* Mg2Cr3O8 (space group P-1): HSE06 hybrid DFT calculated VBM–CBM gap 2.00 eV
* Na2C3O2 (space group C2/c): r2SCAN meta-GGA root-mean-square displacement of Na along one axis at 0 K 0.071 angstrom, root-mean-square displacement of C along one axis at 0 K 0.069 angstrom, root-mean-square displacement of O along one axis at 0 K 0.070 angstrom
* tavorite LiFe(SO4)F: r2SCAN+U maximum phonon frequency 1245 1/cm, frequency of the uppermost LO branch as q → 0 1245 1/cm, ⟨ω_ph⟩ 445 1/cm, Debye temp. (from avg. phonon frequency) 854 K, max. phononic bandgap width 336 1/cm, zero-point vibrational energy (ZPVE) 82.8 meV/atom
* ordered SrSe0.25S0.75 (space group Cmmm): HSE06 hybrid DFT heat of formation -2.31 eV per atom